compound	symmetry	method	result
LiZrBi	P4/nmm	MACE-MPA-0 (machine-learned potential)	unit cell volume 147.0 Å³; number of formula units Z 2; volume per atom 24.50 Å³
Ti2Cu3NiAl2	Pn-3m	PBEsol	unit cell volume (Z = 2) 207.9 Å³
MgMn3Te4	P-4m2	PBEsol	unit cell volume (8 atoms) 240.3 Å³
In4Al2P3Sb2As	Cm	PET-OMAD-S (machine-learned potential)	conventional cell volume 639.4 Å³; number of formula units Z 2; volume per atom 26.64 Å³
CePtZn	Pnma	PBEsol	unit cell volume (Z = 4) 232.4 Å³
Na3In2CoO6	C2/m	r2SCAN	cell volume V (24 atoms) 273.3 Å³
ScHf3Pt2	Pmc21	PET-OMat-S (machine-learned potential)	cell volume V 245.5 Å³; number of atoms in the cell 12
Ti2Ta5Mo	I4/mmm	r2SCAN	cell volume 277.9 Å³; number of atoms in the cell 16
AgCuAl2O4	P-6m2	MACE-MPA-0 (machine-learned potential)	cell volume (8 atoms) 87.38 Å³
TiNbO4	P-1	r²SCAN+U	unit cell volume (12 atoms) 135.5 Å³; volume per atom 11.29 Å³
TaMnFe2C	P4/mmm	r2SCAN	unit cell volume (Z = 1) 56.00 Å³
ZnBi2F8	C2/m	r2SCAN	conventional cell volume 317.6 Å³; number of formula units Z 2
GeSb2Se6	Cm	r²SCAN+rVV10	cell volume V (18 atoms) 488.9 Å³
berndtite (SnS2)	P-3m1	SevenNet-l3i5+D3(BJ) (machine-learned potential)	volume of the conventional unit cell (3 atoms) 67.68 Å³; volume per atom 22.56 Å³
Sc2PSb	C2/m	PBEsol	volume of the unit cell 168.1 Å³; number of formula units Z 2
LaFe7O12	Im-3	r²SCAN+U	unit cell volume 424.8 Å³; number of formula units Z 2; volume per atom 10.62 Å³